Calculations on hexagonal KGeSb (P63mc) with r2SCAN meta-GGA yield a conventional cell volume (Z = 2) of 192.9 Å³ and a volume per atom of 32.15 Å³.
Calculations on rhombohedral molybdenum fluoride (MoF4) (R-3) with r²SCAN+U+rVV10 yield a conventional cell volume (hexagonal axes) of 1431 Å³, a number of formula units Z of 18 and a volume per atom of 15.90 Å³.
With r2SCAN meta-GGA, we obtain for trigonal Ir7Ge2Si2 (P3m1) a unit cell volume of 167.2 Å³ and a number of formula units Z of 1.
With revPBE, we obtain for tetragonal intermetallic Mn3Zn (I4/mmm) a unit cell volume of 106.9 Å³ and a number of formula units Z of 2.
With PBE+rVV10L, we obtain for cubic tin lead selenide (SnPb3Se4) (Pm-3m) a conventional cell volume of 230.6 Å³, a number of atoms in the cell of 8 and a volume per atom of 28.82 Å³.
With MACE-MPA-0 (machine-learned potential), we obtain for hexagonal-diamond Ge (P63/mmc) a unit cell volume of 94.29 Å³ and a number of atoms in the cell of 4.
With r2SCAN meta-GGA, we obtain for NiVO4 (C2/c) a unit cell volume of 265.0 Å³ and a number of formula units Z of 4.
Calculations on GdIrSn (P-62m) with r2SCAN meta-GGA yield a unit cell volume of 193.0 Å³ and a number of atoms in the cell of 9.